First-principles data

compound  symmetry  case  theory  remark  result
α-Al2O3  -  (N_O + Zn_Al) complex  PBE0  the host may rearrange around N_O–Zn_Al(+3)  (+3/+2) charge transition level above the VBM 1.28 eV
Mg3HgO4  Cmmm  interstitial Mg  HSE06  further charges may be stable  (+2/+1) charge transition level above the VBM 2.11 eV; (+2/+1) charge transition level below the CBM 0.04 eV; (+1/0) charge transition level above the VBM 2.15 eV; (+1/0) charge transition level below the CBM 0.00 eV
monoclinic ordered SrSe0.2S0.8  C2/m  V_S, atomic position 4i: 0.4, 0, 0.1  HSE06  further charges may be stable  (+2/+1) charge transition level above the VBM 1.61 eV; (+2/+1) charge transition level below the CBM 1.69 eV; (+1/0) charge transition level above the VBM 2.74 eV; (+1/0) charge transition level below the CBM 0.55 eV
PbZrO3  Pbam  O vacancy, site 4e at 0 0 0.3  r2SCAN with HSE06 band edges  further charges may be stable  (+2/0) charge transition level above the VBM 2.77 eV; (+2/0) charge transition level below the CBM 1.09 eV; (0/-2) charge transition level above the VBM 3.52 eV; (0/-2) charge transition level below the CBM 0.34 eV
ullmannite-type IrSbSe  -  P_Se  r2SCAN with HSE06 band edges  -  (0/-1) charge transition level above the VBM 0.01 eV; (0/-1) charge transition level below the CBM 1.89 eV
monoclinic O9P2Sr2Ti  Cc  Ti_Sr, on the 4a site, fractional coordinates 0, 0.38, 0.5  DD-RSH-CAM  further charges may be stable  (+1/0) charge transition level above the VBM 5.36 eV
tetragonal BaO3Ti  -  P_O, Wyckoff 1b, (x, y, z) = (0.5, 0.5, 0.04)  DD-RSH-CAM  further charges may be stable; By its imaginary polar vibration the perfect crystal would distort at 0 K, and these numbers are for the undistorted form  (+3/-1) charge transition level above the VBM 3.16 eV; (+3/-1) charge transition level below the CBM 1.18 eV
monoclinic AlGaTe3  Cc  V_Ga  HSE06  further charges may be stable  (+1/-1) charge transition level above the VBM 0.46 eV; (+1/-1) charge transition level below the CBM 0.94 eV; (-1/-2) charge transition level above the VBM 0.94 eV; (-1/-2) charge transition level below the CBM 0.46 eV; (-2/-3) charge transition level above the VBM 1.21 eV; (-2/-3) charge transition level below the CBM 0.20 eV
melt-quenched amorphous La40O60 (at.%)  -  Pt_i, site-to-site average  r2SCAN  the same calculation in HSE06 failed its lab check; a learned potential made the glass  (+4/+3) charge transition level above the VBM 0.33 eV; (+3/+2) charge transition level above the VBM 0.39 eV; (+2/+1) charge transition level above the VBM 1.87 eV; (+1/0) charge transition level above the VBM 0.95 eV; (0/-1) charge transition level above the VBM 3.13 eV; (+4/+2) charge transition level above the VBM 0.36 eV
cubic ordered InAs0.875P0.125  F-43m  As_In, Wyckoff 16e, x = 0.13, y = 0.13, z = 0.13  HSE06  further charges may be stable  (+2/+1) charge transition level above the VBM 0.39 eV; (+2/+1) charge transition level below the CBM 0.14 eV
monoclinic ordered SrSe0.25S0.75  C2/m  Er_Sr, atomic position 4i: 0.37, 0, 0.13  HSE06  4f levels left out  (+1/0) charge transition level above the VBM 3.22 eV; (+1/0) charge transition level below the CBM 0.05 eV
cubic ordered Ga0.25Al0.75As  P-43m  As_i  HSE06  -  (+1/-1) charge transition level above the VBM 1.15 eV; (+1/-1) charge transition level below the CBM 0.75 eV
tetragonal ordered Mg0.5Cd0.5SiAs2  I-4  V_As  r2SCAN with HSE06 band edges  -  (+3/+2) charge transition level above the VBM 0.03 eV; (+3/+2) charge transition level below the CBM 1.86 eV; (+2/+1) charge transition level above the VBM 0.06 eV; (+2/+1) charge transition level below the CBM 1.82 eV; (+1/0) charge transition level above the VBM 0.65 eV; (+1/0) charge transition level below the CBM 1.23 eV
tetragonal O6Sc2Te  P4_2/mnm  C_O, Wyck. 4f, x/a = 0.29, y/b = 0.29, z/c = 0  r2SCAN with HSE06 band edges  further charges may be stable  (+4/+2) charge transition level above the VBM 2.02 eV; (+4/+2) charge transition level below the CBM 2.33 eV; (+2/+1) charge transition level above the VBM 2.44 eV; (+2/+1) charge transition level below the CBM 1.91 eV; (+1/-2) charge transition level above the VBM 2.94 eV; (+1/-2) charge transition level below the CBM 1.40 eV
tetragonal CuLiO  I4/mmm  Mg_Cu  DD-RSH-CAM  -  (+1/0) charge transition level above the VBM 2.20 eV; (+1/0) charge transition level below the CBM 0.89 eV
SrGa2Ge2O8  P21/c  Ga on Ge's site, site 4e at 0.06 0.08 0.74  DD-RSH-CAM  -  (+1/0) charge transition level above the VBM 2.14 eV; (+1/0) charge transition level below the CBM 5.47 eV; (0/-1) charge transition level above the VBM 3.37 eV; (0/-1) charge transition level below the CBM 4.23 eV